Computed values

tetragonal AuInS2 (P4_2/m, #84), +0.5% biaxial strain in the (001) plane
functional: DFT-PBEsol
remark: doubtful: it relaxed to a cell whose proportions differ from the given one's by over 8%
calculated band gap: 2.70 eV

tetragonal SrAu3Zn (I4mm, #107)
functional: DFT-r2SCAN
ħω_p (intraband, unscreened): 5.41 eV
smallest eigenvalue of the unscreened plasma frequency tensor: 4.16 eV
ħω of the lowest plasmon: 7.77 eV
quasi-static Q_LSPR (−ε_1/ε_2) at 633 nm: 0.69
solar absorptance α_s (opaque): 32 %
luminous transmittance T_lum for a 10 nm thin film: 29 %

monoclinic Ag2Al2Te3Se (C2, #5), V_{Se}
functional: DFT-HSE06
(0/2+) defect level above the top of the valence band: 0.40 eV
(0/2+) defect level below the bottom of the conduction band: 1.67 eV
(-/0) defect level above the top of the valence band: 1.45 eV
(-/0) defect level below the bottom of the conduction band: 0.61 eV
(2-/-) defect level above the top of the valence band: 1.87 eV
(2-/-) defect level below the bottom of the conduction band: 0.20 eV

orthorhombic Ca2SnSe4 (Cmmm, #65)
functional: r2SCAN+rVV10
hole effective mass along the c axis: 0.27 m0
m*_h,a: 1.2 m0
effective mass of holes in the b direction: 1.8 m0

rhombohedral LaY4 (R-3m, #166)
functional: DFT-PBEsol
compression modulus: 39 GPa

monoclinic ScP3O9 (Cc, #9)
functional: DFT-r2SCAN
Fröhlich α (electrons): 7.31
effective longitudinal optical phonon frequency: 86 meV

tetragonal Nd2CdGe2 (P4/mbm, #127), (110) facet, top layer a half-occupied layer of Cd, then Nd
functional: DFT-r2SCAN
direction-averaged surface stress (tensile positive): 0.9 N/m

hexagonal Zr2Fe3Sn (P6_3/mmc, #194)
functional: DFT-r2SCAN
volume-normalized absorption cross section of a small nanosphere in water (400–700 nm): 15 μm²/μm³
volume-normalized absorption cross section of a small nanosphere in water (700–1350 nm): 3.9 μm²/μm³

hexagonal Y3RhIn3Sn2 (P-62m, #189)
functional: DFT-r2SCAN
total DOS at the Fermi energy calculated with SOC: 0.27 per eV per atom

La2Ti2O7 (P21), La on Ti's site, site 2a at 0.47 0.09 0.38
functional: r2SCAN with HSE06 band edges
remark: further charges may be stable
zero-phonon line for electron capture in charge state 0: 3.16 eV
Franck–Condon relaxation energy on electron trapping by the 0 charge state: 1.48 eV
mean energy of the phonons coupled to electron capture by a center of charge 0: 64 meV
lower bound on the Huang–Rhys factor S for electron capture in charge state 0: 23.1
classical ΔE_b for nonradiative electron capture at charge 0: 0.47 eV
emission peak energy for radiative electron capture in charge state 0: 1.68 eV

orthorhombic AlSeCl (Pmmn, #59), at 0.5 GPa
functional: DD-r2SCANH
calculated band gap: 2.72 eV

orthorhombic BaLuCo4O7 (Pna2_1, #33)
functional: r2SCAN+U
rigidity modulus: 42.3 GPa
Young's modulus E: 114 GPa
ν: 0.35
ρ_calc: 6.31 g/cc
bulk modulus (K): 127 GPa
universal anisotropy index A^U: 0.07